According to r²SCAN, trigonal Sr6RhPt2 (P-31m) has a ΔE_hull of 47 meV per atom, a cohesive energy of 3.57 eV atom⁻¹, a density of states at the Fermi level of 0.45 per eV per atom, a γ_band of 9.63 mJ/(mol K²), a mass density of 5.13 g/cc and a spin-orbit-corrected formation energy per atom of -0.466 eV atom⁻¹.
At the r²SCAN level, La6MgCo3 (Cmc21) shows a ΔE_hull of 120 meV per atom, a cohesive energy of 3.90 eV atom⁻¹, a density of states at the Fermi level of 0.78 per eV per atom, a γ_band of 18.3 mJ/(mol K²) and a mass density of 6.26 g/cc.
At the r²SCAN level, tetragonal VNi9Si2 (P4/mmm) shows a ΔE_hull of 8 meV per atom, a cohesive energy of 5.01 eV atom⁻¹, a density of states at the Fermi level of 0.39 per eV per atom, a γ_band of 11.0 mJ/(mol K²) and a mass density of 8.33 g/cc.
At the r²SCAN level, tetragonal Y2MgIr4Ga3 (P-4m2) shows a ΔE_hull of 38 meV per atom, a cohesive energy of 5.44 eV atom⁻¹, a density of states at the Fermi level of 0.42 per eV per atom, a γ_band of 10.0 mJ/(mol K²), a mass density of 10.78 g/cc and a spin-orbit-corrected formation energy per atom of -0.727 eV atom⁻¹.
At the r²SCAN level, La2Rh4AlSi3 (P-4m2) shows a ΔE_hull of 45 meV per atom, a cohesive energy of 5.79 eV atom⁻¹, a density of states at the Fermi level of 0.70 per eV per atom, a γ_band of 16.6 mJ/(mol K²) and a mass density of 7.49 g/cc.
According to r²SCAN, CaZn4Ga3 (P4/mmm) has a ΔE_hull of 44 meV per atom, a cohesive energy of 2.31 eV atom⁻¹, a density of states at the Fermi level of 0.28 per eV per atom, a γ_band of 5.36 mJ/(mol K²) and a mass density of 5.83 g/cc.
At the r²SCAN level, Cr6RhIr5 (Immm) shows a ΔE_hull of 9 meV per atom, a cohesive energy of 5.39 eV atom⁻¹, a density of states at the Fermi level of 1.24 per eV per atom, a γ_band of 35.2 mJ/(mol K²), a mass density of 13.99 g/cc and a spin-orbit-corrected formation energy per atom of -0.224 eV atom⁻¹.
According to r2SCAN+rVV10, monoclinic CsCuCrTeSe2 (P21/m) has a ΔE_hull of 24 meV per atom, a cohesive energy of 3.55 eV atom⁻¹, a density of states at the Fermi level of 0.27 per eV per atom, a γ_band of 3.78 mJ/(mol K²), a mass density of 5.55 g/cc and a spin-orbit-corrected formation energy per atom of -0.786 eV atom⁻¹.
At the r²SCAN level, orthorhombic Ti11Pt4Zn9 (Cmmm) shows a ΔE_hull of 59 meV per atom, a cohesive energy of 4.13 eV atom⁻¹, a density of states at the Fermi level of 0.45 per eV per atom, a γ_band of 25.4 mJ/(mol K²), a mass density of 8.34 g/cc and a spin-orbit-corrected formation energy per atom of -0.488 eV atom⁻¹.
According to r2SCAN+rVV10, monoclinic Pr3RuI3 (P21/m) (remark: 4f levels left out) has a ΔE_hull of 0.0 meV per atom, a density of states at the Fermi level of 0.10 per eV per atom, a γ_band of 1.61 mJ/(mol K²), a mass density of 6.10 g/cc and a spin-orbit-corrected formation energy per atom of -1.143 eV atom⁻¹.
According to r²SCAN, tetragonal Cr3GeN (P-4m2) has a ΔE_hull of 54 meV per atom, a cohesive energy of 4.12 eV atom⁻¹, a density of states at the Fermi level of 0.66 per eV per atom, a γ_band of 7.80 mJ/(mol K²) and a mass density of 6.35 g/cc.
At the r²SCAN level, rhombohedral Ba2In15Sn2 (R-3m) shows a ΔE_hull of 93 meV per atom, a cohesive energy of 2.63 eV atom⁻¹, a density of states at the Fermi level of 0.43 per eV per atom, a γ_band of 19.2 mJ/(mol K²), a mass density of 6.79 g/cc and a spin-orbit-corrected formation energy per atom of -0.184 eV atom⁻¹.